DFT-r2SCAN gives pyrite iridium oxide a reflectance trough wavelength of 500 nm and a minimum reflectance of the dip of 15 %. N12 predicts that MgFe$_2$O$_3$ (space group C2/m) (P = 3 GPa) (remark: not the ground state) has a density of states within about 0.4 eV of the Fermi energy of 0.627 states/eV per atom and a maximum spin magnetic moment on a single atom of 3.295 μB. HSE06+BSE predicts that BSiPN$_4$ (space group R3) has a binding energy E$_{bind}$ of the lowest momentum-direct exciton of 1.016 eV, an E$_X$ (lowest bright state) of 5.096 eV and an index of refraction n at a wavelength of 589 nm accounting for electron-hole attraction of 1.986. DFT-r2SCAN predicts that Nb2WMo4 (space group Fmm2) (at 4 GPa) has a density of states within about 0.2 eV of the Fermi energy of 0.516 states/eV per atom. DFT-HSE06 predicts that ordered Ba$_{0.5}$Sr$_{0.5}$ZnSn (space group P$\bar{3}$m1) has a lowest Γ-point phonon frequency excluding acoustic modes (imaginary reported as negative) of 59.75 cm⁻¹. DFT-r2SCAN gives SrPd$_2$Si$_2$ (space group I4/mmm) a compression modulus of 100 GPa. r2SCAN+rVV10 predicts that Rb$_3$U$_3$SnSe$_8$ (space group R$\bar{3}$m) has a U 6d partial density of states at the Fermi level per eV per U atom of 0.15, a U 5f partial density of states at the Fermi level per eV per U atom of 1.12, a Sn 5s partial density of states at the Fermi level per eV per Sn atom of 0.011, a Sn 5p partial density of states at the Fermi level per eV per Sn atom of 0.003 and a Se 4p partial density of states at the Fermi level per eV per Se atom of 0.055. optB86b-vdW gives NbMoSeTe3 (space group P3m1) (-3% biaxial strain in the (0001) plane) (remark: doubtful: a missing or small moment may come from starting with too little spin, or none) a total magnetic moment per atom of 0.00 μB per atom. r2SCAN+SOC predicts that NaLuMo$_2$O$_8$ (space group I$\bar{4}$) has a r2SCAN E$_g$ w/ SOC of 3.43 eV. DFT-HSE06 gives Ce$_2$IrPtSi$_2$ (space group Imm2) (superlattice period 1 + 1) a ΔH$_f$ of -1.16 eV/atom. r2SCAN+U gives GaMoO$_4$ (space group I4$_1$md) a hull distance of 20 meV per atom and a density of 5.99 g/cc. DFT-r2SCAN gives Hf2Pt2GaSb (space group I-42d) an effective mass of electrons in the (001) plane of 0.76 m0 and an electron effective mass along [001] of 1.1 m0.